DFT results

1. MgZn4Al (space group No. 216): r2SCAN meta-GGA cell volume (24 atoms) 376.3 Å³, volume per atom 15.68 Å³
2. MoRh2Zn (space group I4/mmm): DFT (PBEsol) cell volume 110.3 Å³, number of formula units Z 2